Calculated properties

Sc3AlN (Pm-3m) by PBEsol with the coupling to phonons -> linear specific heat coefficient 6.35 mJ/(mol K²)
graphite (C) (P6₃/mmc), +1.5% biaxial strain in (0001), no Poisson relaxation by hybrid DFT (HSE06) -> calculated energy gap 0.00 eV; vs observed: unstrained C (graphite, P63/mmc): band gap = 0.0 eV (0 K)